| Compound | Space group | Case | Method | Remark | Result |
|---|---|---|---|---|---|
| amorphous Si61B26Zr13 oxide | - | - | r2SCAN meta-GGA | a learned potential made the glass | static relative permittivity 4.801 |
| BiLa₅S₄ | I4/mmm, No. 139 | - | HSE06 hybrid DFT | - | calculated energy band gap 0.00 eV |
| Mn₅Se₈ | P3̄m1, No. 164 | - | r2SCAN meta-GGA | - | ωp 2.18 eV; root-mean-square Fermi velocity 3.51 ×10⁵ m/s; figure of merit ρ0λ 39.6 ×10⁻¹⁶ Ω m²; plasma frequency along the direction where it is lowest 2.06 eV; ωp,max 2.23 eV; product of resistivity and electron mean free path along the most favourable axis 39.1 ×10⁻¹⁶ Ω m² |
| Ag₂B | Immm, No. 71 | - | r²SCAN+SOC | - | volume 14.6 A^3/atom |
| Ni₀.₂₅Mg₀.₇₅Ta₂O₆ | P4₂/mnm, No. 136 | configurationally random alloy | HSE06 hybrid DFT | - | calculated energy band gap 4.43 eV |
| ScAsO₃ | R3m, No. 160 | evaluated at temperature T = 600 K | r2SCAN meta-GGA | - | ω at 50% κph accumulation (100 nm grains) 75 1/cm; ω at 90% κph accumulation (100 nm grains) 151 1/cm |
| Cs2VBr2Cl4 | I4/mmm | - | r²SCAN + spin-orbit coupling | - | V orbital moment for magnetization along the b axis -0.012 μB; Br orbital moment for magnetization along the b axis 0.002 μB; V orbital moment for magnetization along the c axis -0.049 μB; Br orbital moment for magnetization along the c axis 0.005 μB |
| LiRbBr₂ | Immm, No. 71 | pressurized to 1.5 GPa | r²SCAN+D3(BJ)-ATM | - | minimum optical phonon frequency ω_min at the Γ point (imaginary modes negative) 40.92 1/cm; relative permittivity εr (electronic contribution, averaged over directions) 2.732; directionally averaged long-wavelength refractive index 1.653 |
| Pd₄Mn | I4/m, No. 87 | - | r2SCAN meta-GGA | - | elastic stiffness C16 -29.8 GPa |
| Sn4H8N2S2 | C2/c | -2% biaxial strain in the (001) plane | HSE06 hybrid DFT | - | calculated energy band gap 2.41 eV |
| kagome iron monostannide | - | double counting: following, bands: r2scan, kelvin: 600 | r²SCAN+DMFT at 600 K | - | minimum of the magnetic-ion character at the VBM and at the CBM (DMFT, 0 if gapless or if the gap is set by a wide band) 0.00 % |
| trigonal SiO₂(011̄1)/GaPO₄(101̄2) | - | - | r²SCAN+rVV10 | - | minimum interfacial distance 1.55 Å |